Simulation summary

[TM] tetragonal RuTi2Mg3 [P4/mmm, No. 123]: unit-cell volume = 109.2 Å³, number of atoms in the cell = 6
[DFT (PBEsol)] CsCl-type NpAs: volume of the unit cell = 40.47 Å³, number of formula units Z = 1
[DFT (r2SCAN)] In2IrO5 [C2/m]: unit cell volume = 389.1 Å³, number of formula units Z = 4
[DFT (PBEsol)] tetragonal Au12MoCr2 [I4/m, No. 87]: conventional cell volume (30 atoms) = 493.8 Å³, volume per atom = 16.46 Å³
[DFT (r2SCAN)] rhombohedral Al4CuTi2 [R3m, No. 160]: unit cell volume (hexagonal axes) = 328.0 Å³, number of formula units Z = 3, volume per atom = 15.62 Å³
[PET-OMat-S+D3(BJ) (machine-learned potential)] AuAlS2 [Ibam]: cell volume V (Z = 4) = 333.6 Å³
[DFT (PBEsol)] GaSb-I: volume of the conventional unit cell (Z = 4) = 228.4 Å³, volume per atom = 28.55 Å³
[HSE06+D3] tetragonal Ga2AgP5 [I-42m, No. 121]: volume of the conventional unit cell (Z = 2) = 305.8 Å³
[r²SCAN+rVV10] Ag2In4Ni2Bi3Sb [C2]: conventional cell volume (24 atoms) = 526.9 Å³, volume per atom = 21.95 Å³
[PET-OMAD-S (machine-learned potential)] TiNbC2 [P4/mmm]: unit cell volume (Z = 1) = 41.96 Å³
[BLYP+SOC] cubic PdIrHfSc [F-43m, No. 216]: unit-cell volume (Z = 4) = 295.6 Å³
[rVV10] AuBe5-type Ni5U: unit cell volume = 317.1 Å³, number of atoms in the cell = 24
[MACE-MPA-0 (machine-learned potential)] rhombohedral ordered CdS0.5Se0.5 [R-3m, No. 166]: volume of the unit cell (hexagonal axes, 12 atoms) = 267.0 Å³
[MACE-MPA-0 (machine-learned potential)] rhombohedral Ga2Zn2O5 [R3m, No. 160]: cell volume V (hexagonal axes, Z = 3) = 308.4 Å³
[PET-OMAD-S (machine-learned potential)] cubic AlSr3O [Pm-3m, No. 221]: volume of the conventional unit cell (Z = 1) = 133.0 Å³
[PET-MAD-S 1.6 (machine-learned potential)] trigonal Ga2Cu2MgSr [P-3m1, No. 164]: conventional cell volume (6 atoms) = 116.2 Å³, volume per atom = 19.36 Å³
[MACE-MPA-0 (machine-learned potential)] tetragonal ordered Sr0.5Ca0.5Zr0.5Ti0.5O3 [I-4, No. 82]: cell volume V = 258.5 Å³, number of atoms in the cell = 20
[PBE+U] tetragonal FeMn3F8 [P-4, No. 81]: unit cell volume (12 atoms) = 145.7 Å³
[DFT (r2SCAN)] monoclinic Rh4CdLa3O14 [C2, No. 5]: unit cell volume (Z = 2) = 556.2 Å³
[hybrid DFT (HSE06)] Tl2Hg3Te4 [C2/c]: cell volume V (Z = 4) = 1239 Å³
[r²SCAN+D4] monoclinic LiVO4H2 [P21, No. 4]: unit cell volume (Z = 2) = 165.9 Å³
[RPBE+D3] hexagonal B4N3As [P-6m2, No. 187]: volume of the conventional unit cell (8 atoms) = 93.77 Å³
[DFT (PBEsol)] orthorhombic CuMgH3F [Amm2, No. 38]: conventional cell volume (Z = 2) = 118.6 Å³
[SevenNet-l3i5 (machine-learned potential)] rhombohedral GaInAl3N5 [R3m, No. 160]: conventional cell volume (hexagonal axes) = 287.9 Å³, number of formula units Z = 3